Simulation summary

BaZrP2O8 [P-3m1] by DFT (r2SCAN) → cell volume 181.0 Å³, number of atoms in the cell 12, volume per atom 15.09 Å³
AuNaBaF6 [C2] by DFT-PBEsol → volume of the unit cell (18 atoms) 310.7 Å³
Zn4CdBeS2TeSe3 [P1] by DFT-PBEsol → unit cell volume 263.1 Å³, number of atoms in the cell 12, volume per atom 21.93 Å³
MgV4C2Sb [P-6m2] by DFT-PBEsol → volume of the unit cell 105.9 Å³, number of formula units Z 1
BiAuCs2 [Cmcm] by PET-OMat-S (machine-learned potential) → cell volume (Z = 4) 743.4 Å³
InKBr3 [R3] by DFT (LDA) → unit cell volume (hexagonal axes, 30 atoms) 991.1 Å³
PtRu [Pm-3m] by CHGNet 0.3.0 (machine-learned potential) → cell volume (Z = 1) 30.02 Å³
V2NiSe4 [P-1] by MACE-MPA-0 (machine-learned potential) → unit cell volume (7 atoms) 123.6 Å³
LiClO4 (lithium perchlorate) [I-42m] by r²SCAN+rVV10 → unit cell volume (12 atoms) 134.9 Å³
Zr3S [P6_322] by DFT (r2SCAN) → cell volume V (Z = 2) 174.4 Å³
α-manganese arsenide [P6_3/mmc] by optB86b-vdW → unit cell volume 61.76 Å³, number of atoms in the cell 4
NaNiF3 [Cmcm] by DFT-PBEsol → unit cell volume 221.2 Å³, number of atoms in the cell 20, volume per atom 11.06 Å³
Mg3IrO6 [R-3] by PET-OMat-S (machine-learned potential) → cell volume (hexagonal axes, 60 atoms) 672.5 Å³
Sn4GeSi3 [Pm] by SevenNet-0 (machine-learned potential) → unit cell volume 224.1 Å³, number of atoms in the cell 8
Sc2TiZn3 [Cmmm] by HSE03 → unit cell volume 214.1 Å³, number of atoms in the cell 12
La2TiN3 [Cmcm] by DFT (r2SCAN) → unit cell volume 367.2 Å³, number of atoms in the cell 24, volume per atom 15.30 Å³
ZrB3 [R-3m] by DFT (r2SCAN) → conventional cell volume (hexagonal axes, 24 atoms) 265.9 Å³
Ti2CuAl [P3m1] by PET-MAD-S 1.6 (machine-learned potential) → volume of the unit cell 61.64 Å³, number of formula units Z 1
NiNb2O6 [P42/mnm] by r²SCAN+U → unit cell volume 203.8 Å³, number of atoms in the cell 18
CaC2 (calcium carbide) [P4_2/mnm] by DFT (LDA) → unit-cell volume 97.27 Å³, number of atoms in the cell 6, volume per atom 16.21 Å³
Mo4W2NbTa2 [C2/m] by DFT (r2SCAN) → unit cell volume 295.7 Å³, number of formula units Z 2
B2 RuV [Pm-3m] by SevenNet-0 (machine-learned potential) → volume of the unit cell 27.36 Å³, number of atoms in the cell 2, volume per atom 13.68 Å³
Ni2Pt2W [C2/m] by DFT (r2SCAN) → conventional cell volume 134.0 Å³, number of formula units Z 2
BaFe2PbO6 [P4/mmm] by MACE-MPA-0 (machine-learned potential) → unit cell volume 127.5 Å³, number of atoms in the cell 10
CdLiAgSiS4 [I-4] by GAM → unit cell volume (Z = 2) 360.9 Å³
CuMnO5S [C2/c] by DFT (r2SCAN) → cell volume V 367.4 Å³, number of atoms in the cell 32, volume per atom 11.48 Å³
Al3O2 [P-3m1] by DFT (r2SCAN) → unit cell volume (5 atoms) 57.10 Å³, volume per atom 11.42 Å³
TiHfN2 [P4/mmm] by DFT-PBEsol → cell volume 125.2 Å³, number of atoms in the cell 12
Sn2SSe [Fd-3m] by revPBE → unit-cell volume (64 atoms) 1726 Å³, volume per atom 26.98 Å³
Al2WTi [Cmmm] by DFT (LDA) → unit-cell volume (8 atoms) 119.5 Å³
SrSb2O4 [C2/m] by rVV10 → unit-cell volume 514.3 Å³, number of atoms in the cell 28
VTi3O8 [Cm] by PET-OMat-S+D3(BJ) (machine-learned potential) → unit cell volume 288.1 Å³, number of atoms in the cell 24